- NaMgAs [P4/nmm]: rev-vdW-DF2 magnetic moment 0.00 μB/formula unit